Simulation summary

Th5Pt2In4 (space group Pbam) was studied in PBEsol, Reuss's bound at 300 K, where its Reuss-averaged bulk modulus at 300 K (PBEsol) equals 88 GPa.
Ga3Si5P2 (space group R3m) was studied in PBEsol, Reuss's bound at 300 K, where its Reuss-averaged bulk modulus at 300 K (PBEsol) equals 82.4 GPa.